r²SCAN + SOC predicts that positive charge carriers (holes) in Ba3SiO [Imma] (remark: The undoped crystal's own electrons and holes change the coefficient by 10 μV/K or more up to 10¹⁸ per cm³ at 300 K, up to 10¹⁹ at 600 K and up to 10²⁰ at 900 K, and the second set's often at heavier doping and lower temperature too. Those values hang on the gap, and on giving electrons and holes the same relaxation time. r2SCAN usually makes a gap too narrow. HSE06 gives these bands a gap of 0.34 eV) has a largest ratio of power factor to scattering time at 300 K of 8.9 ×10¹⁰ W/(m K² s), a largest ratio of power factor to scattering time at 600 K of 31 ×10¹⁰ W/(m K² s) and a largest ratio of power factor to scattering time at 900 K of 56 ×10¹⁰ W/(m K² s). HSE06 + SOC predicts that positive charge carriers (holes) in ordered Hg0.5Zn0.5O [R-3m] has a largest ratio of power factor to scattering time at 300 K of 51 ×10¹⁰ W/(m K² s), a largest ratio of power factor to scattering time at 600 K of 100 ×10¹⁰ W/(m K² s) and a largest ratio of power factor to scattering time at 900 K of 130 ×10¹⁰ W/(m K² s). r²SCAN + SOC predicts that positive charge carriers (holes) in SnZnO3 [R-3c] has a largest ratio of power factor to scattering time at 300 K of 20 ×10¹⁰ W/(m K² s), a largest ratio of power factor to scattering time at 600 K of 42 ×10¹⁰ W/(m K² s) and a largest ratio of power factor to scattering time at 900 K of 53 ×10¹⁰ W/(m K² s). HSE06 + SOC gives holes in BaTe3O8 [C2/c] a largest ratio of power factor to scattering time at 300 K of 12 ×10¹⁰ W/(m K² s), a largest ratio of power factor to scattering time at 600 K of 20 ×10¹⁰ W/(m K² s) and a largest ratio of power factor to scattering time at 900 K of 22 ×10¹⁰ W/(m K² s). HSE06 + SOC gives mobile electrons in Ba2NCl [R-3m] a largest ratio of power factor to scattering time at 300 K of 11 ×10¹⁰ W/(m K² s), a largest ratio of power factor to scattering time at 600 K of 31 ×10¹⁰ W/(m K² s) and a largest ratio of power factor to scattering time at 900 K of 56 ×10¹⁰ W/(m K² s). r²SCAN + SOC gives mobile electrons in SnBaF6 [R-3] a largest ratio of power factor to scattering time at 300 K of 3.3 ×10¹⁰ W/(m K² s), a largest ratio of power factor to scattering time at 600 K of 8.9 ×10¹⁰ W/(m K² s) and a largest ratio of power factor to scattering time at 900 K of 15 ×10¹⁰ W/(m K² s). r²SCAN + SOC gives mobile electrons in WY3B7 [Cmcm] (remark: The undoped crystal's own electrons and holes change the coefficient by 10 μV/K or more up to 10²¹ per cm³ at 300 K, up to 10²¹ at 600 K and up to 10²¹ at 900 K, and the second set's often at heavier doping and lower temperature too. Those values hang on the overlap, and on giving electrons and holes the same relaxation time. r2SCAN can close a real gap. HSE06 gives these bands no gap) a largest ratio of power factor to scattering time at 300 K of 4.8 ×10¹⁰ W/(m K² s), a largest ratio of power factor to scattering time at 600 K of 9.8 ×10¹⁰ W/(m K² s) and a largest ratio of power factor to scattering time at 900 K of 7.6 ×10¹⁰ W/(m K² s). HSE06 + SOC gives mobile electrons in Sn2TlBr5 [I4/mcm] a (PF/τ)_max (600 K, abs(S) ≥ 100 μV/K) of 19 ×10¹⁰ W/(m K² s).